Simulation summary

Lu2Ni21B6 (space group Fm-3m)
functional: r²SCAN
hull distance: 0.0 meV atom⁻¹
energy of cohesion: 5.29 eV atom⁻¹
total density of states (TDOS) at EF: 0.51 per eV per atom
band-structure Sommerfeld coefficient γ_band: 34.8 mJ/(mol K²)
ρ: 9.35 g/cm3

MgZrIrGa (space group F-43m)
functional: r²SCAN
hull distance: 95 meV atom⁻¹
energy of cohesion: 4.96 eV atom⁻¹
total density of states (TDOS) at EF: 0.37 per eV per atom
band-structure Sommerfeld coefficient γ_band: 3.52 mJ/(mol K²)
ρ: 9.24 g/cm3
ΔHf (incl. SOC): -0.609 eV atom⁻¹